Calculated properties

Co3Al4 (space group I4/mmm) by r2SCAN meta-GGA (remark: doubtful) -> orbital moment of the most magnetic element 0.042 μB
WRuCoAl (space group Pmmm) by DFT (PBEsol) -> orbital moment of the most magnetic element 0.113 μB, Poisson's ratio (Hill average) 0.330, longitudinal speed of sound in a polycrystal 5.754 km/s, transverse speed of sound in a polycrystal 2.901 km/s, elastic Debye temperature 408.1 K